First-principles data

| Formula | Space group | Functional | Result |
|---|---|---|---|
| cubic Te (tellurium) | Pm-3m | GGA-PBEsol | unit-cell volume (1 atom) 31.08 Å³ |
| rhombohedral IrRu3Sc2 | R-3m | HSE06 | unit-cell volume (hexagonal axes) 289.3 Å³; number of atoms in the cell 18; volume per atom 16.07 Å³ |